rhombohedral CuGe4Ni (space group R-3m) by HSE06 → cell volume V (hexagonal axes, Z = 3) 290.6 Å³, volume per atom 16.15 Å³
tetragonal O10Sr4Ti3 (space group I4/mmm) by PBEsol → unit cell volume 423.1 Å³, number of atoms in the cell 34
orthorhombic AgNiY2 (space group Amm2) by r2SCAN-L → cell volume V 179.3 Å³, number of formula units Z 2
PrUO4 (space group R-3m) by r2SCAN+U → conventional cell volume (hexagonal axes, 18 atoms) 249.1 Å³